- FrPtTeO<sub>6</sub> [P312]: DFT-r2SCAN Curie-Weiss temperature θ<sub>CW</sub> 23 K
- SrPb<sub>3</sub>Ti<sub>4</sub>O<sub>12</sub> [Amm2], In<sub>Pb</sub> defect (site 1 of 3), 1-in-6 replacement: DFT-HSE06 (remark: doubtful) calculated largest E<sub>g</sub> near the Fermi energy 1.275 eV
- ScZr2PdCu2Al3 [Amm2], Au substituting for Pd, 1 in 4: SOGGA (remark: doubtful: it includes the strain energy of another functional's geometry) ΔE<sub>sub</sub> 0.45 eV
- Ni<sub>3</sub>Al [Fm-3m]: SevenNet-l3i5 (machine-learned potential) (remark: without LO-TO splitting) maximum zone-center phonon frequency (no LO-TO splitting) 320 1/cm
- LaYAuZn [P4mm]: DFT-r2SCAN ΔH<sub>f</sub> -0.62 eV per atom
- C<sub>7</sub>H<sub>12</sub>N<sub>6</sub> [P-1]: r2SCAN+rVV10 ΔH<sub>f</sub> -0.04 eV per atom
- In<sub>5</sub>N<sub>2</sub>PAs<sub>2</sub> [R3m], under biaxial strain of +0.8% in the (0001) plane: r2SCAN+SOC mean density of states in a window of roughly ±0.2 eV centred on E<sub>F</sub> 0.075 states/eV per atom
- ThAl3 [P63/mmc]: DFT-r2SCAN ΔH<sub>f</sub> -0.43 eV per atom [experiment: formation enthalpy = -26.7 kcal/mol (298 K)]
- CsNCO [R3m]: DFT-PBEsol wavenumber of the lowest-lying optical phonon at the Brillouin zone centre (negative if imaginary) 93.13 1/cm, direction-averaged optical dielectric constant 2.145, static refractive index n(0) averaged over directions 1.465, optical birefringence (extraordinary minus ordinary) 0.200
- CsAs<sub>2</sub>Se<sub>3</sub> [Pnma]: r2SCAN+rVV10 E(VB) − E(VB−1) 0.00 eV
- K2TlUCl6 [C2/m]: r2SCAN+U calculated electronic band gap 2.27 eV
- F-43m BN(100) on Pm-3m KMnF3(100): r2SCAN+rVV10 with HSE06 band edges valence-band edge of BN above that of KMnF<sub>3</sub> 0.804 eV, conduction-band edge of BN above that of KMnF<sub>3</sub> 1.52 eV